Calculated properties

AgBaSeF [P4/nmm, #129]
functional: r2SCAN+rVV10
atomic volume: 22 Å³ per atom

tantalum vanadium oxide (Ta3VO6) [P-1, #2]
functional: DFT (PBE)
atomic volume: 13 Å³ per atom